DFT results

| Formula | Space group | Functional | Volume of the conventional unit cell (12 atoms) [Å³] |
|---|---|---|---|
| GeBi4Se7 | P-3m1 | r2SCAN+rVV10 | 334.6 |